{"formula": "amorphous Si33.33O66.67 (at.%)", "case": "oxygen vacancy (V_O), averaged over sites", "xc": "HSE06 hybrid DFT", "remark": "this method failed its lab check; a learned potential made the glass; HSE06 spreads holes too much in silica", "transition level above valence band (+2/0) [eV]": 2.56, "transition level below conduction band (+2/0) [eV]": 4.93, "transition level above valence band (0/-2) [eV]": 7.30, "transition level below conduction band (0/-2) [eV]": 0.19}
{"formula": "La4Al2O9", "sg": "P2_1/c, monoclinic", "case": "substitutional nitrogen on the oxygen site (N_O), site multiplicity 4, Wyckoff letter e, coordinates 0.06 0.74 0.88", "xc": "HSE06 hybrid DFT", "transition level above valence band (+3/+2) [eV]": 1.08, "transition level below conduction band (+3/+2) [eV]": 4.64, "transition level above valence band (0/-1) [eV]": 2.21, "transition level below conduction band (0/-1) [eV]": 3.50}
{"formula": "CaCuP", "sg": "P6_3/mmc, hexagonal", "case": "interstitial calcium (Ca_i)", "xc": "r2SCAN with HSE06 band edges", "remark": "further charges may be stable", "transition level above valence band (+2/+1) [eV]": 0.28, "transition level below conduction band (+2/+1) [eV]": 0.14, "transition level above valence band (+1/0) [eV]": 0.38, "transition level below conduction band (+1/0) [eV]": 0.03}
{"formula": "Sc3GaO6", "sg": "R-3, rhombohedral", "case": "scandium vacancy (V_Sc)", "xc": "r2SCAN with HSE06 band edges", "transition level above valence band (-2/-3) [eV]": 2.10, "transition level below conduction band (-2/-3) [eV]": 4.16}
{"formula": "ilmenite-type CuVO3", "sg": "R-3, rhombohedral", "case": "interstitial copper (Cu_i)", "xc": "r2SCAN with HSE06 band edges", "transition level above valence band (+1/0) [eV]": 1.05, "transition level below conduction band (+1/0) [eV]": 0.40}
{"formula": "MoO3-II", "sg": "P21/m", "case": "Sb on Mo's site", "xc": "HSE06 hybrid DFT", "transition level above valence band (+3/+2) [eV]": 0.15, "transition level below conduction band (+3/+2) [eV]": 3.39}
{"formula": "BaZrO3", "sg": "R-3c, rhombohedral", "case": "substitutional aluminum on the zirconium site (Al_Zr)", "xc": "r2SCAN with HSE06 band edges", "transition level above valence band (0/-1) [eV]": 0.94, "transition level below conduction band (0/-1) [eV]": 3.77}
{"formula": "ZnSeO3", "sg": "Pnma", "case": "Co on Zn's site", "xc": "HSE06 hybrid DFT", "transition level above valence band (+1/0) [eV]": 0.57, "transition level below conduction band (+1/0) [eV]": 4.61, "transition level above valence band (0/-1) [eV]": 4.30, "transition level below conduction band (0/-1) [eV]": 0.87}
{"formula": "α-MgAgSb", "case": "silver antisite on the magnesium site (Ag_Mg)", "xc": "DD-RSH-CAM", "transition level above valence band (0/-1) [eV]": 0.00, "transition level below conduction band (0/-1) [eV]": 0.15}
{"formula": "tetragonal ZrO2", "case": "substitutional ruthenium on the zirconium site (Ru_Zr)", "xc": "r2SCAN with HSE06 band edges", "remark": "further charges may be stable", "transition level above valence band (-1/-4) [eV]": 4.19, "transition level below conduction band (-1/-4) [eV]": 1.52}
{"formula": "titanite (CaTiSiO5)", "sg": "C2/c, monoclinic", "case": "substitutional lithium on the calcium site (Li_Ca)", "xc": "r2SCAN with HSE06 band edges", "transition level above valence band (0/-1) [eV]": 1.14, "transition level below conduction band (0/-1) [eV]": 3.55}
{"formula": "Al2Se3", "sg": "Cc, monoclinic", "case": "selenium vacancy (V_Se), Wyck. 4a, frac. coords. 0.14 0.42 0.36", "xc": "HSE06 hybrid DFT", "transition level above valence band (+2/0) [eV]": 0.81, "transition level below conduction band (+2/0) [eV]": 2.16, "transition level above valence band (0/-2) [eV]": 2.70, "transition level below conduction band (0/-2) [eV]": 0.27}
{"formula": "SrTeSe2", "sg": "Pm, monoclinic", "case": "substitutional nitrogen on the selenium site (N_Se), 2c site (-0.01, 0.25, 0.65)", "xc": "HSE06 hybrid DFT", "transition level above valence band (0/-1) [eV]": 0.01, "transition level below conduction band (0/-1) [eV]": 0.93}
{"formula": "Bi2MgO5", "sg": "Pbca, orthorhombic", "case": "substitutional fluorine on the oxygen site (F_O), 8c site (0.32, 0.17, 0.27)", "xc": "r2SCAN with HSE06 band edges", "remark": "further charges may be stable", "transition level above valence band (+1/0) [eV]": 1.65, "transition level below conduction band (+1/0) [eV]": 0.02}
{"formula": "ordered AgAlTe0.5S1.5", "sg": "C2, monoclinic", "case": "substitutional fluorine on the sulfur site (F_S), 4c site (0.25, 0.29, 0.7)", "xc": "r2SCAN with HSE06 band edges", "transition level above valence band (+1/-1) [eV]": 1.94, "transition level below conduction band (+1/-1) [eV]": 0.66}
{"formula": "orthorhombic LaScO3", "sg": "Pnma", "case": "N on O's site, site 8d at 0.2 0.55 0.7", "xc": "r2SCAN with HSE06 band edges", "transition level above valence band (+3/+2) [eV]": 1.00, "transition level below conduction band (+3/+2) [eV]": 4.85, "transition level above valence band (0/-1) [eV]": 2.11, "transition level below conduction band (0/-1) [eV]": 3.73}
{"formula": "BaSnS3", "sg": "Pnma, orthorhombic", "case": "barium antisite on the tin site (Ba_Sn)", "xc": "HSE06 hybrid DFT", "remark": "further charges may be stable", "transition level above valence band (0/-1) [eV]": 0.17, "transition level below conduction band (0/-1) [eV]": 1.51, "transition level above valence band (-1/-2) [eV]": 0.97, "transition level below conduction band (-1/-2) [eV]": 0.71}
{"formula": "AcCl3", "sg": "P6_3/m, hexagonal", "case": "chlorine vacancy (V_Cl)", "xc": "r2SCAN+rVV10 with HSE06 band edges", "transition level above valence band (+1/0) [eV]": 4.75, "transition level below conduction band (+1/0) [eV]": 1.62, "transition level above valence band (0/-1) [eV]": 5.79, "transition level below conduction band (0/-1) [eV]": 0.58}
{"formula": "ZnGa2SiAs4", "sg": "I-42m, tetragonal", "case": "silicon vacancy (V_Si)", "xc": "r2SCAN with HSE06 band edges", "transition level above valence band (-3/-4) [eV]": 1.57, "transition level below conduction band (-3/-4) [eV]": 0.10}
{"formula": "wurtzite AlN", "sg": "P6_3mc, hexagonal", "case": "complex formed by substitutional magnesium on the aluminum site and an aluminum vacancy (Mg_Al–V_Al)", "xc": "r2SCAN meta-GGA", "remark": "Mg_Al–v_Al(+2) can rearrange into a lower defect; the host may rearrange around Mg_Al–v_Al(+2); Mg_Al–v_Al can rearrange into a lower defect", "transition level above valence band (+2/0) [eV]": -0.41}
{"formula": "monoclinic HfO2", "sg": "P21/c", "case": "N on O's site next to a vacancy of O", "xc": "PBE0", "remark": "at or just beyond a band edge in HSE06", "transition level above valence band (-2/-3) [eV]": 6.22, "transition level below conduction band (-2/-3) [eV]": 0.23}
{"formula": "La(CN2)Cl", "sg": "P2_1/m, monoclinic", "case": "chlorine vacancy (V_Cl)", "xc": "DD-RSH-CAM", "transition level above valence band (+1/0) [eV]": 4.34, "transition level below conduction band (+1/0) [eV]": 1.22, "transition level above valence band (0/-1) [eV]": 4.91, "transition level below conduction band (0/-1) [eV]": 0.65}
{"formula": "Zn2GaO2N", "sg": "Cmc2_1, orthorhombic", "case": "substitutional carbon on the nitrogen site (C_N)", "xc": "r2SCAN with HSE06 band edges", "transition level above valence band (+1/0) [eV]": 0.82, "transition level below conduction band (+1/0) [eV]": 1.82, "transition level above valence band (0/-1) [eV]": 1.84, "transition level below conduction band (0/-1) [eV]": 0.79}
{"formula": "BaB2Se4", "sg": "Cccm", "case": "Se vacancy, site 8k at 0.25 0.25 0.14", "xc": "DD-RSH-CAM", "remark": "further charges may be stable", "transition level above valence band (+2/+1) [eV]": 1.58, "transition level below conduction band (+2/+1) [eV]": 1.45, "transition level above valence band (+1/0) [eV]": 1.63, "transition level below conduction band (+1/0) [eV]": 1.41}
{"formula": "orthorhombic Sb2Se3", "sg": "Pnma, orthorhombic", "case": "substitutional tin on the antimony site (Sn_Sb), 4c site (0.36, 0.25, 0.96)", "xc": "HSE06 hybrid DFT", "transition level above valence band (+1/-1) [eV]": 0.51, "transition level below conduction band (+1/-1) [eV]": 0.94}
{"formula": "diamond cubic Si", "sg": "Fd-3m, cubic", "case": "aluminum–vacancy pair (Al_Si–V_Si)", "xc": "HSE06 hybrid DFT", "transition level above valence band (+1/0) [eV]": 0.22, "transition level below conduction band (+1/0) [eV]": 0.92, "transition level above valence band (0/-1) [eV]": 0.41, "transition level below conduction band (0/-1) [eV]": 0.74, "transition level above valence band (-1/-2) [eV]": 0.87, "transition level below conduction band (-1/-2) [eV]": 0.27}
{"formula": "Ca3MgO4", "sg": "Cmmm, orthorhombic", "case": "substitutional lithium on the magnesium site (Li_Mg)", "xc": "r2SCAN with HSE06 band edges", "remark": "further charges may be stable", "transition level above valence band (0/-1) [eV]": 0.80, "transition level below conduction band (0/-1) [eV]": 4.81}
{"formula": "Zn3O(SO4)2", "sg": "P21/m", "case": "interstitial O", "xc": "HSE06 hybrid DFT", "transition level above valence band (+2/+1) [eV]": 0.33, "transition level below conduction band (+2/+1) [eV]": 5.29, "transition level above valence band (+1/0) [eV]": 0.88, "transition level below conduction band (+1/0) [eV]": 4.74, "transition level above valence band (0/-2) [eV]": 3.07, "transition level below conduction band (0/-2) [eV]": 2.54}
{"formula": "BaZrN2", "sg": "P4/nmm, tetragonal", "case": "zirconium vacancy (V_Zr)", "xc": "HSE06 hybrid DFT", "remark": "further charges may be stable", "transition level above valence band (+2/+1) [eV]": 0.89, "transition level below conduction band (+2/+1) [eV]": 1.18, "transition level above valence band (+1/0) [eV]": 1.16, "transition level below conduction band (+1/0) [eV]": 0.91, "transition level above valence band (0/-3) [eV]": 1.20, "transition level below conduction band (0/-3) [eV]": 0.87}
{"formula": "wurtzite GaN", "case": "complex formed by the hydrogen interstitial and the hydrogen interstitial (H_i–H_i)", "xc": "HSE06 hybrid DFT", "transition level above valence band (+2/0) [eV]": 1.81, "transition level below conduction band (+2/0) [eV]": 1.39}
{"formula": "chalcopyrite InAlAs2", "sg": "I-42d", "case": "interstitial Al", "xc": "r2SCAN+rVV10 with HSE06 band edges", "transition level above valence band (+3/+2) [eV]": 0.69, "transition level below conduction band (+3/+2) [eV]": 0.95, "transition level above valence band (+1/0) [eV]": 1.54, "transition level below conduction band (+1/0) [eV]": 0.10}
{"formula": "rutile GeO2", "sg": "P42/mnm", "case": "vacancy of Ge next to interstitial H", "xc": "r2SCAN meta-GGA", "remark": "v_Ge–H_i can rearrange into a lower defect", "transition level above valence band (-2/-3) [eV]": 0.95}